1. Ba₂F₆Mg (I4/mmm, #139): HSE06 hybrid DFT computed min. direct gap 9.03 eV
2. BaCdAsF (P4/nmm): GGA-PBEsol mean atomic volume 22.6 Å3/atom
3. Al₄CoCu₅ (C2/m, #12), (0 1 0) facet, film thickness 4.0 Å: HSE06 hybrid DFT near-EF spin polarization 0.28 %, largest on-site spin moment 1.903 μ_B
4. HO₅Rb₅Si (C2/m, #12): r2SCAN meta-GGA single-axis rms displacement u_rms (Rb, 0 K) 0.051 angstrom, single-axis rms displacement u_rms (H, 0 K) 0.169 angstrom, single-axis rms displacement u_rms (Si, 0 K) 0.046 angstrom, single-axis rms displacement u_rms (O, 0 K) 0.070 angstrom
5. O₈Sn₃Zn₂ (P6₃mc, #186): r2SCAN meta-GGA highest infrared-active longitudinal optical mode frequency 670 cm^-1
6. wurtzite AlN (P63mc), interstitial Fe, in the growth that favours it most: r²SCAN with HSE06 band edges formation energy ΔEf with the Fermi level at the center of the bandgap 5.98 eV
7. Y3ZnAl2 (P4/mmm): r2SCAN meta-GGA Im ε_inter at ħω = 0.5 eV 16, Im ε_inter at ħω = 0.75 eV 13, Im ε_inter at ħω = 1 eV 12, Im ε_inter at ħω = 1.25 eV 25, Im ε_inter at ħω = 1.5 eV 36, Im ε_inter at ħω = 2 eV 28
8. C6H7NO3 (P21/m): DFT-LDA (remark: doubtful) hole effective mass (harmonic mean over directions) 2.901 mₑ
9. FeNiPt₂ (P4/mmm, #123), ε_[001] = -2.25%, uniaxial: r2SCAN meta-GGA computed bandgap energy 0.00 eV
10. A15 Cr₃Si: BEEF-vdW Cr spin moment 0.00 μ_B
11. cubic copper(I) chloride (110)/rhombohedral lanthanum aluminate (112̄0) heterojunction: r²SCAN+rVV10 with HSE06 band edges valence band lineup (CuCl measured from LaAlO₃) 2.13 eV, conduction band lineup (CuCl measured from LaAlO₃) -0.751 eV
12. Cd₄SSe₂Te₂Zn (C2, #5): HSEsol computed bandgap energy 1.28 eV